DFT results

Within HSE06, CaZrBi2 (space group R-3m) is found to have an elastic-constant Debye temperature T_D of 209.9 K.
Within PBEsol, trigonal Cd2Mg4S3Se3 (space group P3m1) is found to have an elastic-constant Debye temperature T_D of 242.0 K.
Within MACE-MPA-0 (machine-learned potential), Sr6SnSiO2 (space group Fm-3m) is found to have an elastic-constant Debye temperature T_D of 315.6 K.
orthorhombic Sc2SbTe (space group Pmmn) was studied in PBEsol, where its elastic-constant Debye temperature T_D equals 304.4 K.
Within PBEsol, MgAuAl4 (space group C2/m) is found to have an elastic-constant Debye temperature T_D of 249.0 K.
Within PBEsol, GaVO4 (space group Cmcm) is found to have an elastic-constant Debye temperature T_D of 532.9 K.
trigonal RbCsZn2As2 (space group P-3m1) was studied in PBEsol, where its elastic-constant Debye temperature T_D equals 234.9 K.
Within PBEsol, orthorhombic Nb11W (space group Immm) is found to have an elastic-constant Debye temperature T_D of 240.5 K.